Computed values

formula & symmetry & method & remark & result \\
\hline
KTlZrF₆ & P3̄1c & r2SCAN shifted to the HSE06 gap & - & direct absorption onset at α = 1 μm⁻¹ 6.07 eV; calculated absorption onset energy minus bandgap 0.02 eV; direct absorption onset at α = 10 μm⁻¹ 6.55 eV; coefficient of direct absorption for 589 nm light 0.00 per μm; ideal solar conversion efficiency of a 0.5 micron thick PV cell without phonon-assisted absorption 0.0 % \\
C₈H₂₀N₆NiS₂ & P1̄ & r2SCAN+rVV10 & - & m_h at 7° to [100] 8.3 m_e; hole eff. mass (6° from [011]) 47 m_e \\
Ba₃(O₂)₇ & Cmmm & PBEsol & the magnetic order is undecided & highest magnetic moment on any atom 0.42 μB; magnetization 0.00 T; abs(P(E_F)) 0.00 %; lowest energy among non-FM spin configurations, referenced to FM -1 meV per magnetic atom \\
Sc₂Ni₂Zn & C2/c & r²SCAN & - & ε_2^inter(3 eV) 13; ε_2^inter(5 eV) 7.5 \\